## Na3PaF8 (space group Pm-3m)
r2SCAN meta-GGA results
Pa 6d orbital occupancy per atom: 1.3
mean energy of the filled protactinium 6d states measured from the valence band edge: -2.75 eV
Pa 5f orbital occupancy per atom: 1.3
mean energy of the filled protactinium 5f states measured from the valence band edge: -1.62 eV
F 2p orbital occupancy per atom: 5.5
mean energy of the filled fluorine 2p states measured from the valence band edge: -1.43 eV

## Y2FeGaC (space group P4/mmm)
r2SCAN meta-GGA results
Y 4d orbital occupancy per atom: 2.0
occupied Y 4d band center relative to the Fermi level: -2.43 eV
Fe 3d orbital occupancy per atom: 6.6
occupied Fe 3d band center relative to the Fermi level: -2.43 eV
Ga 4s orbital occupancy per atom: 1.2
occupied Ga 4s band center relative to the Fermi level: -6.30 eV